Compound; Space group; Functional; Remark; Result
In4Sb3As; I-42m; r²SCAN+rVV10; -; "Wulff shape elongation 1; flatness of the equilibrium crystal habit 1; Wulff area fraction of the main facet family 59 %; weighted surface energy of the Wulff shape 0.589 J m⁻²; ΔEf (5 nm particle) -0.076 eV atom⁻¹; sphericity of the equilibrium crystal shape 0.93"
AuPdCs2Br6; I4/mmm, #139; r²SCAN+rVV10; with most of the surface rearranged; "Wulff shape elongation 1.11; flatness of the equilibrium crystal habit 1; Wulff area fraction of the main facet family 50 %; weighted surface energy of the Wulff shape 0.30 J m⁻²; ΔEf (5 nm particle) -0.995 eV atom⁻¹; sphericity of the equilibrium crystal shape 0.96"
Ir3ScB2; P6/mmm, #191; r2SCAN meta-GGA; -; "Wulff shape elongation 1; flatness of the equilibrium crystal habit 1.03; weighted surface energy of the Wulff shape 2.032 J m⁻²; ΔEf (5 nm particle) -0.481 eV atom⁻¹; sphericity of the equilibrium crystal shape 0.96"
Ruddlesden-Popper ZrBa2O4; -; r²SCAN+rVV10; -; "Wulff shape elongation 1; flatness of the equilibrium crystal habit 1.39; Wulff area fraction of the main facet family 39 %; weighted surface energy of the Wulff shape 1.013 J m⁻²; ΔEf (5 nm particle) -3.304 eV atom⁻¹; sphericity of the equilibrium crystal shape 0.89"